Computed values

Compound & Space group & Method & Result \\
\hline
tetragonal Sr2Pd & I4/mcm & PET-MAD-S 1.6 (machine-learned potential) & unit cell volume 401.5 Å³; number of atoms in the cell 12; volume per atom 33.46 Å³ \\
monoclinic Ga2TeSe & C2/m & rVV10 & unit cell volume 923.8 Å³; number of atoms in the cell 32 \\
tetragonal Cu2CdO4 & I41/amd & LDA & unit cell volume (28 atoms) 324.6 Å³ \\
tetragonal BaZnIn3 & I4mm & GGA-PBEsol & unit cell volume (Z = 2) 264.6 Å³ \\